tetragonal lanthanum oxide iodide [P4/nmm] / r²SCAN+rVV10 / phononic thermal conductivity κ$_{ph}$ parallel to the crystallographic a axis at room temperature from the BTE at the r2SCAN level 8.46 W/(m K) / lattice thermal conductivity along the b axis at room temperature (BTE, r2SCAN) 8.46 W/(m K) / c-axis κ$_{lat}$ at room temperature from first-principles Boltzmann transport (r²SCAN) 1.14 W/(m K) / phonon MFP at 50% of cumulative κ$_L$ at room temperature from the Boltzmann transport equation with r2SCAN 31.9 nm / r2SCAN-BTE orientationally averaged lattice thermal conductivity at room temperature in the isotopically pure limit 6.02 W/(m K) / relative weight of four-phonon processes in the scattering of heat-conducting phonons at room temperature (r2SCAN Boltzmann transport) 10.0 %
hexagonal ordered InSe$_{0.75}$S$_{0.25}$ [P6$_3$mc] / r²SCAN+rVV10 / phononic thermal conductivity κ$_{ph}$ parallel to the crystallographic a axis at room temperature from the BTE at the r2SCAN level 11.09 W/(m K) / lattice thermal conductivity along the b axis at room temperature (BTE, r2SCAN) 11.09 W/(m K) / c-axis κ$_{lat}$ at room temperature from first-principles Boltzmann transport (r²SCAN) 0.85 W/(m K) / phonon MFP at 50% of cumulative κ$_L$ at room temperature from the Boltzmann transport equation with r2SCAN 79.9 nm / r2SCAN-BTE orientationally averaged lattice thermal conductivity at room temperature in the isotopically pure limit 7.82 W/(m K) / relative weight of four-phonon processes in the scattering of heat-conducting phonons at room temperature (r2SCAN Boltzmann transport) 14.7 %
monoclinic Cu$_2$SiS$_3$ / r2SCAN meta-GGA / phononic thermal conductivity κ$_{ph}$ parallel to the crystallographic a axis at room temperature from the BTE at the r2SCAN level 4.85 W/(m K) / lattice thermal conductivity along the b axis at room temperature (BTE, r2SCAN) 4.20 W/(m K) / c-axis κ$_{lat}$ at room temperature from first-principles Boltzmann transport (r²SCAN) 4.73 W/(m K) / phonon MFP at 50% of cumulative κ$_L$ at room temperature from the Boltzmann transport equation with r2SCAN 124.5 nm / r2SCAN-BTE orientationally averaged lattice thermal conductivity at room temperature in the isotopically pure limit 4.54 W/(m K) / relative weight of four-phonon processes in the scattering of heat-conducting phonons at room temperature (r2SCAN Boltzmann transport) 13.2 % [experiment: thermal conductivity 1.2 W/(m K) (low-temperature allotrope, polycrystal, 298 K)]